Crystal & Symmetry & System & Method & Remark & Result \\
\hline
diamond cubic Si & Fd-3m & N on Si's site & r2SCAN with HSE06 band edges & further charges may be stable & (0/1−) acceptor level above the valence band 0.93 eV; (0/1−) acceptor level below the conduction band 0.22 eV \\
ferroelectric orthorhombic HfO$_{2}$ & - & substitutional Sc on the Hf site next to substitutional F on the O site & PBE0 & - & (1+/0) donor level above the valence band 0.87 eV; (0/2−) transition level above the valence band 6.04 eV \\